Calculated properties

Compound; Space group; Functional; Result
tetragonal CsNaMg2Bi2; No. 99; DFT (PBEsol); "unit cell volume (6 atoms) 211.1 Å³; volume per atom 35.18 Å³"
orthorhombic Al5P3Sb2; No. 44; HSE06 hybrid DFT; unit cell volume (20 atoms) 473.2 Å³
monoclinic HfZrS2Se2; No. 6; PBE+D3(BJ); unit cell volume (6 atoms) 137.9 Å³
cubic HfNiSi; No. 216; SevenNet-l3i5 (machine-learned potential); unit cell volume (12 atoms) 196.2 Å³
monoclinic Ca3MoO5; No. 15; r2SCAN meta-GGA; "unit cell volume 468.7 Å³; number of atoms in the cell 36"
orthorhombic GdCrON; No. 29; r2SCAN meta-GGA; "unit cell volume 214.9 Å³; number of atoms in the cell 16"
tetragonal CaAu2In; No. 123; MS2; "unit cell volume 84.26 Å³; number of formula units Z 1"
monoclinic Rb2PdCd6; No. 12; r2SCAN meta-GGA; unit cell volume (18 atoms) 638.8 Å³